Calculated properties

We ran r2SCAN on ZrMnCuBe3 intermetallic (R3m) and found that its net magnetization is 0.33 Bohr magnetons per atom.
When BaPbBr4 (barium lead bromide) (P321) is calculated with r2SCAN+rVV10, the net magnetization is 0.00 Bohr magnetons per atom.
We ran PBE on TiBe3 (R-3m) and found that its net magnetization is 0.18 Bohr magnetons per atom.
We ran LDA on YbVO4 (ytterbium vanadium oxide) (F-43m) and found that its net magnetization is 0.17 Bohr magnetons per atom.
We ran vdW-DF-cx on La2TeI2 (R-3m) and found that its net magnetization is 0.00 Bohr magnetons per atom.
When the pyrite CoS2 (001) surface (5.4 Å film) is calculated with PBEsol, the net magnetization is 0.33 Bohr magnetons per atom.
When Br2Cd3F4 (R-3m) is calculated with r2SCAN+D4, the net magnetization is 0.00 Bohr magnetons per atom.
We ran PBEsol on Pd3HgPbS2 (palladium mercury lead sulfide) (R-3m) and found that its net magnetization is 0.00 Bohr magnetons per atom.